Calculated properties

HgLiAs (space group Pnma); r2SCAN+rVV10; total spin moment 0.00 μB per formula unit
KInSe (space group P63mc); r2SCAN+rVV10; total spin moment 0.00 μB per formula unit
AuY<sub>3</sub> (space group Cmcm); r2SCAN; total spin moment 1.42 μB per formula unit
LiBiSiO4 (space group Pna21); r2SCAN; total spin moment 0.00 μB per formula unit